crystal; symmetry; experiment; functional; result
TaSe2 (tantalum diselenide); Pm, monoclinic; TaSe2 (2H, P63/mmc): density = 8.669 g/cm³; r²SCAN+rVV10; "energy above hull 0.0 meV/atom; density 8.40 g/cm³; formation energy with spin-orbit coupling -0.941 eV/atom"
Hf3SiO8; P-43m; -; DFT (r2SCAN); "energy above hull 69 meV/atom; cohesive energy 7.43 eV/atom; density 9.20 g/cm³; formation energy with spin-orbit coupling -3.553 eV/atom"
RbInBr2; C2/c, monoclinic; -; LAK; hole mass (harmonic mean over directions) 0.627 m_e
Sc5Al2; R-3m; -; DFT (r2SCAN); "mean Bader basin volume (Sc) 16.3 Å³; mean Bader basin volume (Al) 34.5 Å³"